DFT results

At the DFT (r2SCAN) level, Tb₄MgIr (space group F-43m) shows a states at Fermi level with spin-orbit coupling of 0.78 per eV per atom.
According to DFT (r2SCAN), LaIn₂Pb (space group P4/mmm) has a states at Fermi level with spin-orbit coupling of 0.54 per eV per atom.
At the r2SCAN+rVV10 level, La2PdAgSb4 (space group P-4m2) shows a states at Fermi level with spin-orbit coupling of 0.50 per eV per atom.
According to DFT (r2SCAN), BaCu2Au9 (space group I41/amd) has a states at Fermi level with spin-orbit coupling of 0.29 per eV per atom.
At the DFT (r2SCAN) level, Sr2BiMgO6 (space group P21/c) shows a states at Fermi level with spin-orbit coupling of 0.60 per eV per atom.
At the DFT (r2SCAN) level, Ti₅WRu₆ (space group Immm) shows a states at Fermi level with spin-orbit coupling of 0.43 per eV per atom and a cohesive energy with spin-orbit coupling of 6.27 eV/atom.
According to r2SCAN+rVV10, Cu₂CdSnTe₂S₂ (space group Fmm2) has a states at Fermi level with spin-orbit coupling of 0.005 per eV per atom.
At the DFT (r2SCAN) level, ScMgAu4Zn2 (space group R-3m) shows a states at Fermi level with spin-orbit coupling of 0.33 per eV per atom.
According to DFT (r2SCAN), Sr₂TiPd₄Sb₃ (space group P-4m2) has a states at Fermi level with spin-orbit coupling of 0.51 per eV per atom.
At the r2SCAN+rVV10 level, Ba₂RhCuSb₂ (space group P-6m2) shows a states at Fermi level with spin-orbit coupling of 0.74 per eV per atom.
According to r2SCAN+rVV10, InTiTe₂ (space group R3m) has a states at Fermi level with spin-orbit coupling of 0.22 per eV per atom.
According to DFT (r2SCAN), Ba₂Pt₄InGa₃ (space group P-4m2) has a states at Fermi level with spin-orbit coupling of 0.48 per eV per atom.
At the DFT (r2SCAN) level, Ti8FeAu3 (space group P4/mmm) shows a states at Fermi level with spin-orbit coupling of 0.49 per eV per atom.
According to DFT (r2SCAN), PdPuS₂ (space group P2₁/c) has a states at Fermi level with spin-orbit coupling of 0.65 per eV per atom.
At the r2SCAN+rVV10 level, Th₅Sb₄As (space group R-3m) shows a states at Fermi level with spin-orbit coupling of 0.70 per eV per atom.
At the DFT (r2SCAN) level, LaCoAuGe₂ (space group I-4m2) shows a states at Fermi level with spin-orbit coupling of 0.31 per eV per atom.